crystal; space group; method; result
tetragonal calcium technetium nitride (Ca4TcN5); I4; DFT (r2SCAN); "number of electrons in occupied 4d states per Tc atom 4.6; band center ε_4d − E_VBM of occupied Tc states -4.21 eV; number of electrons in occupied 2p states per N atom 4.4; band center ε_2p − E_VBM of occupied N states -1.81 eV"
tetragonal calcium rhodium germanide (CaRh2Ge2); I4/mmm; DFT (r2SCAN); "Ca c-axis RMS displacement at 298 K 0.096 angstrom; r.m.s. amplitude of thermal vibration of Ca transverse to the c-axis at T = 298 K 0.091 angstrom; Rh c-axis RMS displacement at 298 K 0.078 angstrom; r.m.s. amplitude of thermal vibration of Rh transverse to the c-axis at T = 298 K 0.064 angstrom; Ge c-axis RMS displacement at 298 K 0.076 angstrom; r.m.s. amplitude of thermal vibration of Ge transverse to the c-axis at T = 298 K 0.072 angstrom"